DFT results

Within revPBE+D3, orthorhombic FeTe2 is found to have a net magnetic moment of 0.00 μB per formula unit. Within r2SCAN+rVV10, Sr4SiI4 [P21/m] is found to have a net magnetic moment of 0.00 μB per formula unit. FeTaO4 [No. 13] was studied in r2SCAN+U, where its net magnetic moment equals 0.00 μB per formula unit. Within LDA, U2IrC2 [No. 139] is found to have a net magnetic moment of 1.11 μB per formula unit. Within r2SCAN+U, ZnIn2CrO6 [P1] is found to have a net magnetic moment of 2.0 μB per formula unit. Within PBEsol, VPd2Cu [No. 139] is found to have a net magnetic moment of 0.00 μB per formula unit. Within r2SCAN+rVV10, HgBN [No. 28] is found to have a net magnetic moment of 0.00 μB per formula unit. Within r2SCANh, BaCoF4 [No. 36] (remark: in its own antiferromagnetic order) is found to have a net magnetic moment of 0.00 μB per formula unit. Ni8Cu2Au [C2/m] was studied in PBEsol (remark: another spin order may be lower), where its net magnetic moment equals 4.04 μB per formula unit. Within PBE, Y5Fe4Si6 [No. 71] (remark: another spin order may be lower) is found to have a net magnetic moment of 7.23 μB per formula unit. Within r2SCAN+D4, CuHgAlBr6 [No. 5] is found to have a net magnetic moment of 0.00 μB per formula unit. Within HISS, VWO5 [No. 85] (remark: other calculations of this phase find no net moment) is found to have a net magnetic moment of 1.00 μB per formula unit. RbZrFeAs2 [No. 119] was studied in PBEsol (remark: another spin order may be lower), where its net magnetic moment equals 3.00 μB per formula unit. CuIr2O5 [No. 15] was studied in r2SCAN, where its net magnetic moment equals 0.00 μB per formula unit. Within r2SCAN, GdMgAlO4 [No. 26] (remark: the magnetic order is undecided) is found to have a net magnetic moment of 0.00 μB per formula unit. Within r2SCAN, Be2HfN2 [No. 166] is found to have a net magnetic moment of 0.00 μB per formula unit. Within r2SCAN+rVV10, D022 NbAl3 [I4/mmm] is found to have a net magnetic moment of 0.00 μB per formula unit. CrFeAs2 [No. 58] was studied in r2SCAN (remark: the magnetic order is undecided), where its net magnetic moment equals 5.58 μB per formula unit. Ca2Co2Cl [No. 194] was studied in r2SCAN (remark: the magnetic order is undecided), where its net magnetic moment equals 0.00 μB per formula unit. HfCoNiSi2 [No. 119] was studied in PBEsol, where its net magnetic moment equals 0.10 μB per formula unit. Within r2SCAN, GaIr3O8 [Immm] is found to have a net magnetic moment of 0.00 μB per formula unit. Within r2SCAN+rVV10, ReVS2Se2 [P-6m2] (remark: another spin order may be lower) is found to have a net magnetic moment of 1.37 μB per formula unit. IrCoGe2 [Fm-3m] was studied in optB86b-vdW+SOC (remark: another spin order may be lower), where its net magnetic moment equals 1.42 μB per formula unit. Within PBEsol, SrCu3Si4O12 [No. 204] (remark: another spin order may be lower) is found to have a net magnetic moment of 3.00 μB per formula unit. Within r2SCAN, La3YN4 [No. 123] is found to have a net magnetic moment of 0.00 μB per formula unit. FePdAs [No. 129] was studied in r2SCAN, where its net magnetic moment equals 2.78 μB per formula unit. Within r2SCAN+U, Pb2FeNbO6 [No. 38] is found to have a net magnetic moment of 0.00 μB per formula unit. Within r2SCAN, Ti11B18C2 [No. 187] is found to have a net magnetic moment of 0.00 μB per formula unit. (NO2)BiF6 [No. 65] was studied in r2SCAN+rVV10, where its net magnetic moment equals 0.00 μB per formula unit. Gd3ScO6 [No. 148] was studied in r2SCAN, where its net magnetic moment equals 0.00 μB per formula unit. Within r2SCAN+rVV10, PbFCl-type BaIF is found to have a net magnetic moment of 0.00 μB per formula unit. RbAgUS3 [Cmcm] was studied in r2SCAN, where its net magnetic moment equals 2.00 μB per formula unit.